Crystal & Symmetry & Theory & Remark & Result \\
\hline
V$_{5}$Ta & P$\bar{6}$2m & r2SCAN-L & - & unit-cell volume (6 atoms) 87.78 Å³ \\
MnCo$_{5}$Al$_{6}$ & Cmmm & r2SCAN & doubtful & unit cell volume 283.3 Å³; number of formula units Z 2 \\
ZrWGe & P3m1 & PBE & - & volume of the conventional unit cell 56.81 Å³; number of formula units Z 1 \\
Eu$_{4}$PdCuZn$_{2}$ & P$\bar{6}$m2 & HSE06+D3(BJ) & - & unit cell volume 232.6 Å³; number of atoms in the cell 8; volume per atom 29.08 Å³ \\
InGaAl2O6 & Cm & SevenNet-0 (machine-learned potential) & - & conventional cell volume 223.1 Å³; number of formula units Z 2 \\
BaMgAu$_{2}$ & R$\bar{3}$m & r2SCAN & - & unit cell volume (hexagonal axes, Z = 3) 323.6 Å³ \\
V3Se5 & C2/m & r2SCAN+rVV10 & - & unit cell volume 2566 Å³; number of formula units Z 16; volume per atom 20.05 Å³ \\
orthorhombic perovskite BiInO$_{3}$ & Pna2$_{1}$ & r2SCANh & - & conventional cell volume 281.0 Å³; number of atoms in the cell 20; volume per atom 14.05 Å³ \\
SrS$_{3}$ & Aea2 & LDA & - & volume of the unit cell (16 atoms) 368.3 Å³ \\
NbW$_{3}$S$_{8}$ & Cm & GFN1-xTB (tight binding) & - & unit cell volume 398.8 Å³; number of formula units Z 2 \\
Ag2Cu3In & Cm & r2SCAN & doubtful: it relaxed to a cell whose proportions differ from the given one's by over 8% & unit cell volume 181.1 Å³; number of atoms in the cell 12 \\
Li$_{13}$P$_{4}$N$_{10}$Br$_{3}$ & Fm$\bar{3}$m & HSE06 & - & unit cell volume (Z = 8) 2729 Å³ \\